DFT results

At the r2SCAN+rVV10 level, CsAg<sub>2</sub>Br<sub>3</sub> (Cmcm) shows a total magnetic moment of 0.00 μB/formula unit. According to r²SCAN, YMnCuP<sub>2</sub> (I-4m2) (remark: not the ground state; doubtful: it relaxed to a cell whose proportions differ from the given one's by over 8%) has a total magnetic moment of 3.76 μB/formula unit. At the HSE06 level, NaP2N3H2 (P31m) shows a total magnetic moment of 0.00 μB/formula unit. According to r²SCAN, La<sub>3</sub>Zn (Cmcm) has a total magnetic moment of 0.00 μB/formula unit.